According to DFT (r2SCAN), RhNb (space group No. 123) has a cell volume V of 31.27 Å³ and a number of formula units Z of 1.
According to MACE-MPA-0 (machine-learned potential), NbAlCO (space group No. 156) has a volume of the conventional unit cell of 50.40 Å³ and a number of atoms in the cell of 4.
At the rMS-RPBEl level, AlGaCu4TiSc (space group No. 123) shows a volume of the unit cell of 112.5 Å³ and a number of formula units Z of 1.
According to r2SCAN+SOC, BiHgAs (space group No. 156) has a unit cell volume (Z = 1) of 83.82 Å³.
According to DFT (r2SCAN), V4Ga3InO16 (space group No. 5) has a volume of the unit cell of 480.6 Å³ and a number of formula units Z of 2.
At the SCAN level, PtLu2Li (space group No. 225) shows a volume of the conventional unit cell of 311.8 Å³ and a number of atoms in the cell of 16.
At the DFT (r2SCAN) level, CsHgBO3 (space group C2/c) shows a unit cell volume of 505.9 Å³ and a number of formula units Z of 4.
According to DFT-PBEsol, HgMg2Te3 (space group P3m1) has a unit-cell volume of 202.9 Å³ and a number of atoms in the cell of 6.